First-principles data

Task: estimate the strained cells' stresses (r2SCAN) result for BaZrN2 (P4/nmm).
Answer: longitudinal modulus C_L as entered in AMSET 164 GPa

Task: estimate the TM result for PtCuAl4 (C2/m) (remark: doubtful: it includes the strain energy of another functional's geometry).
Answer: E_f -0.40 eV/atom

Q: What does TM give for CoPd4 (I4/m) (ferromagnetic) (remark: doubtful: it includes the strain energy of another functional's geometry)?
A: The E_f is 0.02 eV/atom.

Q: What does DFT (r2SCAN) give for Rb2HgZn3F12 (P21/m)?
A: The net magnetization is 0.11 μB/atom.

Q: What does r2SCAN+rVV10 with HSE06 band edges give for N_O in Te4O9 (R-3) (18f (0.03, 0.77, 0.55), at equilibrium with the competing phases the host would decompose into) (remark: further charges may be stable)?
A: The formation energy E_f of the defect with charge +3 for a Fermi level at the top of the valence band is 1.16 eV, the formation energy E_f of the defect with charge +2 for a Fermi level at the top of the valence band is 1.91 eV, the formation energy E_f of the defect with charge +1 for a Fermi level at the top of the valence band is 3.23 eV, the formation energy E_f of the defect with charge 0 for a Fermi level at the top of the valence band is 4.72 eV and the formation energy E_f of the defect with charge -1 for a Fermi level at the top of the valence band is 6.18 eV.

Q: What does DFT (r2SCAN) give for Ca2CuBe2P3 (P63/mmc)?
A: The mean net atomic charge of Ca from Bader analysis is 1.43 e, the mean net atomic charge of Cu from Bader analysis is -0.12 e, the mean net atomic charge of Be from Bader analysis is 1.60 e and the mean net atomic charge of P from Bader analysis is -1.98 e.

Task: estimate the hybrid DFT (HSE06) result for Mo3Ir (Pm-3n) (+2% uniaxial strain along [111]).
Answer: mean atomic volume 15.2 Å³ per atom

Q: What does r2SCAN+rVV10 with HSE06 band edges give for As_Se in Bi2Se3 (C2/m) (4i site at (0.17, 0, 0.14), under the growth conditions most favorable for the defect)?
A: The formation energy E_f of the defect with charge +1 for a Fermi level at the top of the valence band is 0.73 eV, the formation energy E_f of the defect with charge 0 for a Fermi level at the top of the valence band is 1.24 eV and the formation energy E_f of the defect with charge -1 for a Fermi level at the top of the valence band is 1.29 eV.

Task: estimate the DFT (LDA) result for rhombohedral BiI3.
Answer: E_f -0.42 eV/atom
In experiments on BiI3 (R-3), the formation enthalpy is -150.6 kJ/mol (trigonal, D0_5 type, 298.15 K).

Task: estimate the optB86b-vdW result for MoAu5 (Cmmm) (with the lattice vectors of MoRh5).
Answer: calculated electronic band gap 0.00 eV

Task: estimate the DFT (r2SCAN) result for In7P6As (R3m) (remark: without LO-TO splitting).
Answer: ω_max(Γ) 335 cm⁻¹

Q: What does hybrid DFT (HSE06) give for the (Ti_Ga–Li_Ga) defect complex in beta-Ga2O3 (C2/m) (remark: shallow levels aren't counted)?
A: The maximum stable defect charge q is 2 e and the min. stable charge state is -1 e.